Calculated properties

vdW-DF-cx gives stannite-type silver zinc tin sulfide a G_Hill of 16.15 GPa, a Young's modulus (Voigt–Reuss–Hill average) of 44.63 GPa, a C11 of 69.88 GPa, a C12 of 54.99 GPa, a C13 of 58.23 GPa and a C33 of 90.54 GPa.

PET-OMat-S (machine-learned potential) predicts that AgInZrTe3 in P21/m, No. 11 has a G_Hill of 11.60 GPa, a Young's modulus (Voigt–Reuss–Hill average) of 29.94 GPa, a ν_VRH of 0.291, a longitudinal sound velocity vl (polycrystalline) of 2.490 km/s, a polycrystalline shear wave velocity of 1.353 km/s and a Debye temperature from elastic constants of 143.9 K.